monoclinic Pt₃Si
functional: r²SCAN
ΔEf: -0.53 eV atom⁻¹
expt.: Pt3Si (phase not stated): formation enthalpy -211 kJ/mol (298 K)

alpha-Mg₃N₂, hydrogen interstitial defect, in the growth that favours it most
functional: r²SCAN with HSE06 band edges
formation energy with the Fermi level at midgap: 0.42 eV

(001)-oriented V₃UO₁₀ surface in No. 2, O termination above O
functional: r²SCAN+U
surface energy γ: 0.28 J m⁻²

Mg16MnAl12 in Cm
functional: r²SCAN
Mn 3d partial density of states at the Fermi level per eV per Mn atom: 0.69
Al 3p partial density of states at the Fermi level per eV per Al atom: 0.28

NbV3C2 in Imma, (031) surface
functional: r²SCAN
surface energy γ: 2.85 J m⁻²

LaRhF6 in R-3
functional: r²SCAN shifted to the HSE06 gap
n∞: 1.60
ε∞: 2.55
refractive index at a wavelength of 589 nm: 1.61
long-wavelength Δn: 0.021
birefringence value (Δn) at λ = 589 nm: 0.022
Vd: 54

Co₄WTi₅ in No. 123
functional: r²SCAN
N(EF) including spin-orbit coupling: 0.65 per eV per atom
spin-orbit-corrected cohesive energy E_coh: 5.23 eV atom⁻¹

Hf₂Y in No. 166
functional: MACE-MPA-0 (machine-learned potential)
volume per atom: 25.0 A^3/atom

ICl2 in P1
functional: HSE
computed minimum direct band gap: 2.70 eV
computed band gap with SOC: 2.43 eV
computed lowest direct energy gap with spin–orbit effects: 2.50 eV

KHSe in No. 107
functional: rev-vdW-DF2
electron effective mass m*: 0.38 m_0

amorphous InGaZnO (atomic ratio In:Ga:Zn:O = 14.3:14.3:14.3:57.1), chromium-on-indium substitution, mean over sites
functional: HSE
remark: this method failed its lab check; a learned potential made the glass; often metastable
charge-state transition level (0/-1) referenced to the VBM: 3.59 eV
charge-state transition level (0/-1) under the CBM: -0.86 eV

Ga₂Na₄S₅ in No. 14
functional: r²SCAN shifted to the HSE06 gap
energy at which direct absorption first reaches 1 per micrometre: 3.77 eV
computed optical absorption onset relative to Eg: 0.09 eV
energy at which direct absorption first reaches 10 per micrometre: 4.41 eV
optical absorption coefficient for vertical transitions at a wavelength of 589 nm: 0.00 per μm
limiting efficiency of a 0.5-micrometre-thick solar cell based on the direct absorption spectrum: 0.4 %

Sn3IrS8 in R-3m
functional: r²SCAN+rVV10
electronic DOS at the Fermi energy: 0.69 per eV per atom

CrWV₂ in No. 123
functional: r²SCAN
CIE L*: 81
CIE a*: -1
b* coordinate in CIELAB colour space: 0.00
CIELAB chroma C*: 1

Y₅CN₄ in No. 166
functional: r²SCAN
Y 4d partial density of states at the Fermi level per eV per Y atom: 0.080
C 2p partial density of states at the Fermi level per eV per C atom: 0.76
N 2p partial density of states at the Fermi level per eV per N atom: 0.082

RhMg₂Ca in No. 62, neutral magnesium-on-calcium antisite, 32-atom cell, from the pure elements
functional: SCAN+rVV10
remark: doubtful: it includes the strain energy of another functional's geometry
defect formation enthalpy ΔHf: 0.44 eV

Mn3TeO6 in R-3
functional: r²SCAN+U
rms displacement of Mn along c at 298 K: 0.082 Å
298 K rms displacement ⟨u_⊥c²⟩^(1/2) of manganese atoms: 0.079 Å
rms displacement of Te along c at 298 K: 0.061 Å
298 K rms displacement ⟨u_⊥c²⟩^(1/2) of tellurium atoms: 0.060 Å
rms displacement of O along c at 298 K: 0.086 Å
298 K rms displacement ⟨u_⊥c²⟩^(1/2) of oxygen atoms: 0.086 Å

C₁₄H₁₆O₃ in No. 11
functional: r²SCAN+rVV10
b-axis hole effective mass: 3.9 m_0
hole eff. mass (a direction): 18 m_0

Bi₂Ca₂Sr₂O in No. 139
functional: r²SCAN+rVV10
m*_DOS (electrons): 0.28 m_0
Nc at room temperature: 3.8e+18 per cm³
energy offset of the second conduction band from the first: 0.74 eV
effective mass of holes: 0.34 m_0
hole DOS effective mass: 0.81 m_0
effective DOS Nv (T = 300 K): 1.8e+19 per cm³

Al₂RhY in No. 63
functional: r²SCAN
Y 4d partial density of states at the Fermi level per eV per Y atom: 0.80
Rh 4d partial density of states at the Fermi level per eV per Rh atom: 0.35
Al 3p partial density of states at the Fermi level per eV per Al atom: 0.49

ZnHg₂MgTe₄ in No. 115
functional: mBJ
electron effective mass m*: 0.12 m_0

AlFe₂TaC₂ in No. 194
functional: r²SCAN
volume per atom: 11.0 A^3/atom

Cu₃Hf₅ in No. 123
functional: r²SCAN
spin-orbit-corrected cohesive energy E_coh: 5.35 eV atom⁻¹

Nb₃Sb₂Te₅ in No. 217, nitrogen-on-tellurium substitution, site 12d at 0.25 0.5 0
functional: r²SCAN with HSE06 band edges
remark: further charges may be stable
ZPL position for hole capture by a center of charge -1: 0.81 eV
reorganization energy for hole capture by the q = -1 defect: 0.04 eV
Eem (radiative h⁺ capture, initial charge -1): 0.77 eV
emission FWHM at room temperature for hole capture in charge state -1: 0.11 eV